First-principles data

In5P3As2 in Imm2, orthorhombic by DFT (r2SCAN) => longitudinal wave speed cL in a polycrystal 4.599 km/s, transverse wave speed cT in a polycrystalline solid 2.529 km/s, ΘD (elastic) 280.4 K
TiTaRu2 in P4/mmm by DFT (r2SCAN) (remark: metallic, and in good metals electrons carry most of the heat) => K/G 2.82, longitudinal wave velocity 5.53 km/s, vt 2.71 km/s, Debye velocity 3.05 km/s, Debye temperature (ΘD) 367 K, glass limit of κ_lat 1.0 W/m-K
C22H18CdN8O8 in P-1 by r2SCAN+rVV10 => minimum Cd–N interatomic distance 2.34 Å
WHfTiO6 in P312, trigonal by DFT (PBEsol) => total magnetic moment per atom 0.19 μ_B/atom
BaNbSbO6 in P-31c, trigonal, Nb vacancy by hybrid DFT (HSE06) => (0/−1) charge transition level above the VBM 2.41 eV, (0/−1) charge transition level below the CBM 1.80 eV, (−1/−3) charge transition level above the VBM 3.18 eV, (−1/−3) charge transition level below the CBM 1.03 eV, (−3/−5) charge transition level above the VBM 4.00 eV, (−3/−5) charge transition level below the CBM 0.20 eV
TlInB2O6 in R-3, rhombohedral, -3% biaxial strain in the (11-20) plane, other dimensions held by DFT-LDA => electron effective mass 0.51 m_e
NiAl2TeO6 in C2/c by r2SCAN+U => ∂Eg/∂p 16.8 meV/GPa, calculated band-gap deformation potential dE_g/d ln V -2.00 eV, calculated direct-gap volume deformation potential aV -2.66 eV, fractional change in magnetic moment per fractional change in volume -0.02, bulk modulus −V(∂P/∂V) 119 GPa
ScAuGa2 in Cmcm, orthorhombic by DFT (r2SCAN) => number of 3d electrons per scandium atom in filled states 1.9, Sc 3d-band center vs. EF (occupied states) -2.26 eV, number of 5d electrons per gold atom in filled states 9.5, Au 5d-band center vs. EF (occupied states) -5.92 eV, number of 4s electrons per gallium atom in filled states 1.1, Ga 4s-band center vs. EF (occupied states) -7.39 eV
Tl2ZnGeTe4 in I-42m, tetragonal by hybrid DFT (HSE06) => calculated energy gap 0.70 eV
SrCuZn in P-6m2, hexagonal by DFT (r2SCAN) => electric field gradient Vzz at Sr -3.48 ×10²¹ V/m², ηQ(Sr) 0.00, Sr quadrupolar coupling magnitude 25.7 MHz, highest nuclear quadrupole resonance frequency of strontium 4.28 MHz, electric field gradient Vzz at Cu 3.74 ×10²¹ V/m², ηQ(Cu) 0.00
Ti5Se4 in I4/m, tetragonal, (100) slab, outermost layer Se, subsurface Ti by DFT (r2SCAN) => Se surface-atom displacement along the outward normal, referenced to the slab center 0.09 Å
Hg3MnO2F6 in P-3m1, trigonal by hybrid DFT (HSE06) => magnitude of the largest Mn magnetic moment within atomic spheres 2.55 Bohr magnetons
Sc3Pt4 in R-3, rhombohedral by DFT (r2SCAN) => product of resistivity and electron mean free path along the least favourable axis 22.9 ×10⁻¹⁶ Ω m²
Ga2Al2As3Sb in C2, monoclinic by rev-vdW-DF2 => lowest zone-center optical phonon frequency (negative if imaginary) 76.46 cm-1
Li2W4O8I3Br7 in P-1, triclinic by DFT (r2SCAN) => atomic volume 24.5 Å³ per atom
Ni3MoTe4 in P-43m, cubic by DFT (r2SCAN) => number of 3d electrons per nickel atom in filled states 8.9, Ni 3d-band center vs. EF (occupied states) -1.69 eV, number of 4d electrons per molybdenum atom in filled states 5.5, Mo 4d-band center vs. EF (occupied states) -2.66 eV, number of 5s electrons per tellurium atom in filled states 1.8, Te 5s-band center vs. EF (occupied states) -11.82 eV
Gd3MgAlS7 in P6_3, hexagonal, at 300 K by DFT (r2SCAN) => a-axis lattice thermal conductivity of a single 100 nm grain 1.0 W/m-K, lattice contribution to the thermal conductivity along b within one grain of size 100 nm 1.0 W/m-K, lattice thermal conductivity κL of an individual 100 nm crystallite along the c axis 1.9 W/m-K
V6FeAl in Amm2, orthorhombic by DFT (r2SCAN) => ΘCW -1270 K
Rh3AuAl4 in P4/mmm, tetragonal by DFT (r2SCAN) => bulk elastic modulus 190 GPa
Er(ClO4)3 in P6_3/m, hexagonal by DFT (r2SCAN) => K/G 1.76, longitudinal wave velocity 4.08 km/s, vt 2.32 km/s, Debye velocity 2.58 km/s, Debye temperature (ΘD) 329 K, glass limit of κ_lat 0.89 W/m-K
Li4P2S6 in P-3m1, trigonal by DFT (r2SCAN) => rms atomic displacement of lithium per Cartesian direction at 0 K 0.104 Å, rms atomic displacement of phosphorus per Cartesian direction at 0 K 0.046 Å, rms atomic displacement of sulfur per Cartesian direction at 0 K 0.055 Å
Sn3Ge in P-4m2, tetragonal by DFT (r2SCAN) => ratio of absorption cross-section to particle volume for a small sphere suspended in water at wavelengths of 400 to 700 nm 8.1 μm²/μm³, ratio of absorption cross-section to particle volume for a small sphere suspended in water at wavelengths of 700 to 1350 nm 3.5 μm²/μm³
SrLaFeSnO6 in Pc by r2SCAN+U => RMS atomic displacement (Fe, a axis, 298 K) 0.063 Å, rms displacement of Fe along the b axis at 298 K 0.063 Å, √⟨u_c²⟩ of Fe at 298 K 0.063 Å, RMS atomic displacement (Sn, a axis, 298 K) 0.055 Å, rms displacement of Sn along the b axis at 298 K 0.055 Å, √⟨u_c²⟩ of Sn at 298 K 0.055 Å
C5H8S2 in P2_1/c, monoclinic by r2SCAN+rVV10 => formation energy 0.01 eV per atom
Tm(OH)2Cl in P2_1/m, monoclinic, p-type carriers by r2SCAN + spin-orbit coupling => maximum power factor divided by relaxation time at room temperature 7.3 ×10¹⁰ W/(m K² s), maximum power factor divided by relaxation time at 600 K 19 ×10¹⁰ W/(m K² s), maximum power factor divided by relaxation time at 900 K 32 ×10¹⁰ W/(m K² s)
CrCu3As2 in P-4m2 by hybrid DFT (HSE06) => lowest zone-center optical phonon frequency (negative if imaginary) 48.61 cm-1
Ag2InAlSe4 in I-4, (110) surface, ending in Se over AgIn, from the bulk band edges by hybrid DFT (HSE06) => conduction band minimum below the vacuum level 4.56 eV
CePmCl5 in P2_1/m, monoclinic by r2SCAN+U shifted to the HSE06 gap => refractive index at 589 nm in a direction 29° from the b axis 1.36, principal refractive index at 589 nm (axis inclined 40° to c) 1.89, principal refractive index at 589 nm (46° from a) 2.14
Ca3AsBr2Cl in P4/mmm by hybrid DFT (HSE06) => calculated energy gap 2.51 eV
La2HfVN5 in Cmc2_1, orthorhombic by DFT (r2SCAN) => V quadrupolar coupling magnitude 6.04 MHz, highest nuclear quadrupole resonance frequency of vanadium 1.22 MHz
MgAl2TiO6 in R3, rhombohedral by G0W0+BSE => binding energy of the lowest zero-momentum exciton 1.280 eV, energy of the lowest optically active exciton 5.372 eV, n at 589 nm including e–h interaction 1.939
Sr2Ti2As2OF2 in I4/mmm by DFT (r2SCAN) => mean atoms-in-molecules (AIM) basin volume for Sr 17.4 Å³, mean atoms-in-molecules (AIM) basin volume for Ti 10.0 Å³, mean atoms-in-molecules (AIM) basin volume for As 32.3 Å³, mean atoms-in-molecules (AIM) basin volume for O 12.4 Å³, mean atoms-in-molecules (AIM) basin volume for F 14.1 Å³